Computed values

SevenNet-l3i5 (machine-learned potential) run on Sn5STe4 (C2/m) finished: volume of the unit cell = 619.2 Å³, number of formula units Z = 2
MS0 run on CTi₂ (P3̄m1) finished: volume of the unit cell (3 atoms) = 39.77 Å³
r2SCAN+U run on NiV₂O₅ (P1̄) finished: volume of the unit cell = 352.3 Å³, number of formula units Z = 4
PET-OMat-S (machine-learned potential) run on MoCrAl (I4mm) finished: volume of the unit cell (Z = 2) = 84.82 Å³
rev-vdW-DF2 run on WMoSe2Te2 (P-6m2) finished: volume of the unit cell = 137.1 Å³, number of formula units Z = 1
PET-OMATPES (a learned potential that was trained on r2SCAN), at its own relaxed structure and not DFT's run on orthorhombic Ba2SiO4 (Pnma) finished: volume of the unit cell (Z = 4) = 446.6 Å³
r2SCAN+rVV10 run on Cs2Li2TeSe (P4mm) finished: volume of the unit cell = 188.0 Å³, number of atoms in the cell = 6
rev-vdW-DF2 run on Pd2Si3 (P63/mmc) finished: volume of the unit cell (10 atoms) = 161.6 Å³
HSE06 hybrid DFT run on Cd₂HgS₂Se (Cmc2₁) finished: volume of the unit cell = 642.4 Å³, number of formula units Z = 4, volume per atom = 26.77 Å³
r2SCAN meta-GGA run on Pa₂Sn₄O₉ (I4/m) finished: volume of the unit cell (Z = 4) = 1107 Å³
HISS+SOC run on In₅AsSb₄ (Cm) finished: volume of the unit cell = 659.1 Å³, number of formula units Z = 2
r2SCAN+rVV10 run on KSb₃O₄Cl₂ (Amm2) finished: volume of the unit cell = 358.8 Å³, number of formula units Z = 2
r2SCAN+rVV10 run on Sc₂Te₂Se (C2/m) finished: volume of the unit cell = 551.6 Å³, number of atoms in the cell = 20
r2SCAN meta-GGA run on ordered In₀.₅Ga₀.₅As₀.₂₅Sb₀.₇₅ (Cm) finished: volume of the unit cell (16 atoms) = 485.5 Å³
r2SCAN meta-GGA run on ZrPd6Si4 (P-6m2) finished: volume of the unit cell (Z = 1) = 164.1 Å³
DFT (PBEsol) run on CoNiGeSi (P2₁) finished: volume of the unit cell (Z = 2) = 91.85 Å³